Calculated properties

Within r²SCAN, CaSiP (Cmcm) is found to have a unit cell volume (12 atoms) of 274.7 Å³.
Li2CuSn2 (I41/amd) was studied in r²SCAN, where its unit cell volume (20 atoms) equals 376.2 Å³ and its volume per atom equals 18.81 Å³.
Within SevenNet-l3i5 (machine-learned potential), Au2PdCuIn2 (P-4m2) is found to have a unit cell volume (6 atoms) of 125.1 Å³.
Within r²SCAN, Fe2SeS3 (Pc) is found to have a unit-cell volume of 166.4 Å³ and a number of formula units Z of 2.
Within SevenNet-0 (machine-learned potential), ScCoC<sub>2</sub> (P4/nmm, No. 129) is found to have a unit cell volume (Z = 2) of 81.75 Å³ and a volume per atom of 10.22 Å³.
Within PW91, K<sub>4</sub>Na<sub>4</sub>AsPCl<sub>2</sub> (Pm, No. 6) is found to have a volume of the conventional unit cell of 363.0 Å³ and a number of atoms in the cell of 12.
Cd<sub>4</sub>ZnSTe<sub>4</sub> (R3m, No. 160) was studied in HISS, where its cell volume (hexagonal axes) equals 943.0 Å³, its number of atoms in the cell equals 30 and its volume per atom equals 31.43 Å³.
Ru2Ni6Si3Ge (Pm) was studied in PET-OMat-S (machine-learned potential), where its cell volume equals 143.4 Å³ and its number of formula units Z equals 1.